Computed values

When In-site Zr (Zr_In) in diindium trioxide (In₂O₃) (Pbcn) (in the growth that favours it most) is calculated with r2SCAN with HSE06 band edges (remark: Its formation energy is below zero at every Fermi level, so either the crystal takes up this defect in bulk, or a competing phase that would limit it isn't listed), the energy of formation for net charge +1 with the electron chemical potential at the VBM is -2.69 eV and the energy of formation for net charge 0 with the electron chemical potential at the VBM is -0.22 eV.
We ran r2SCAN with HSE06 band edges on a Sr-site vacancy (V_Sr) in β-strontium imide (in the growth that favours it most) and found that its energy of formation for net charge +1 with the electron chemical potential at the VBM is 1.44 eV and its energy of formation for net charge -2 with the electron chemical potential at the VBM is 5.44 eV.